DFT-r2SCAN gives Ba2In6Pd3 (P-62m, no. 189) a plasma frequency of 3.87 eV, a r.m.s. Fermi speed of 5.95 ×10⁵ m/s, a ρλ of 20.8 ×10⁻¹⁶ Ω m², a min. plasma freq. of 3.54 eV, a highest plasma frequency ωp in any direction of 4.45 eV and a ρλ product along the best axis of 15.1 ×10⁻¹⁶ Ω m². r2SCAN+rVV10 predicts that CdGa2TeSe3 (P1) has a formation energy relative to the convex hull of 10 meV/atom, a cohesive energy Ec of 3.22 eV atom⁻¹, a crystallographic density Dx of 5.39 g/cm3 and a ΔHf (incl. SOC) of -0.648 eV atom⁻¹.